- InAlN2 (Cm), Zn incorporated on the Al sublattice (ZnAl) (site 2 of 3), substituted fraction x = 1/8: rMS-RPBEl (remark: doubtful: it includes the strain energy of another functional's geometry) substitution energy 4.21 eV
- SrThBr6 (R-3), under biaxial strain of +1% in the (0001) plane: PET-OMat-S+D3(BJ) (machine-learned potential) volume per atom 36.6 Å³/atom
- TlCrMo2O8 (Pnma): r²SCAN+U vibrational contribution to the free energy at 50 K 68 meV atom⁻¹, vibrational contribution to the free energy at 100 K 65 meV atom⁻¹, vibrational contribution to the free energy at 200 K 51 meV atom⁻¹, vibrational contribution to the free energy at 298 K 30 meV atom⁻¹, vibrational contribution to the free energy at 600 K -70 meV atom⁻¹, vibrational contribution to the free energy at 1000 K -257 meV atom⁻¹
- B2CS (I-42d), S vacancy defect (VS): DD-RSH-CAM (remark: further charges may be stable) E(2+/+) - E_VBM 0.46 eV, E_CBM - E(2+/+) 1.85 eV, E(+/0) - E_VBM 0.96 eV, E_CBM - E(+/0) 1.35 eV
- Li2CdSb (Fm-3m), (1 1 0) surface, d_slab = 7.1 Å: DFT (r2SCAN) nearest-neighbor distance averaged over all atoms 2.887 angstrom, slab thickness between the outermost nuclei 4.915 angstrom, closest atom–atom distance 2.860 angstrom
- TeSeO4 (Cc), Cl on O's site, site 4a at 0.5 0.25 0.82, in the growth that favours it most: r²SCAN with HSE06 band edges energy of defect formation with the Fermi level at the gap centre 1.72 eV
- Ca6SeS5 (C2/m): DFT (r2SCAN) frequency of the most intense IR-active phonon 223 cm-1, intensity of the strongest IR band 1524 km/mol, total IR intensity 5085 km/mol, frequency of the highest polar LO mode 339 cm-1
- Ba3Zn3In8 (Immm): DFT (r2SCAN) C_abs/V of a small sphere in water (400–700 nm) 14 μm²/μm³, C_abs/V of a small sphere in water (700–1350 nm) 4.2 μm²/μm³
- HgBeS2 (Pna21), at 300 K: DFT (r2SCAN) lattice thermal conductivity (kL) 1.8 W m-1 K-1, isotopically pure lattice thermal conductivity 1.8 W m-1 K-1, lattice thermal conductivity at a grain size of 100 nm 1.3 W m-1 K-1, lattice thermal diffusivity αL 1.0 mm²/s, isochoric volumetric heat capacity 1.82 MJ/(m³ K), anharmonic phonon line width in % of frequency (heat-capacity-weighted average) 2.7
- Sr2NiH6 (Cmce): r²SCAN + spin-orbit coupling SOC-induced valence-band spin splitting 0.00 meV, k-linear spin-splitting coefficient of the valence band 0.00 eV Å, SOC-induced conduction-band spin splitting 0.00 meV, k-linear conduction-band spin-splitting coefficient 0.00 eV Å
- BiGaHfO5 (C2/c): DFT (r2SCAN) (remark: has imaginary modes) maximum imaginary frequency in the phonon spectrum (given as negative) -109 cm-1, phonon cut-off frequency ν_max 809 cm-1
- Fr2BeTe2 (Ibam): r²SCAN+rVV10 convex hull distance ΔE_hull 0.0 meV atom⁻¹, calculated density 5.80 g/cm^3, E_form (SOC) -0.942 eV/atom
- KZn(HSO4)(SO4)·2H2O (P1): DFT (r2SCAN) absolute value of the nuclear quadrupole coupling constant of zinc 3.01 MHz, highest Zn NQR frequency 0.800 MHz
- Ni5Sb2 (C2/m): DFT (r2SCAN) D(EF) with spin-orbit interaction 0.73 per eV per atom
- NbVW (Imma): DFT (r2SCAN) elastic modulus c44 89.3 GPa, elastic modulus c55 96.5 GPa, elastic modulus c66 82.9 GPa
- Li2PdSb (F-43m), (100) surface, ending in half a plane of LiPd over LiSb: DFT (r2SCAN) direction-averaged surface stress (tensile positive) 0.5 N/m